DFT results

r2SCAN+D4 predicts that alpha-dititanium trioxide has a spin moment of Ti of 0.00 μB.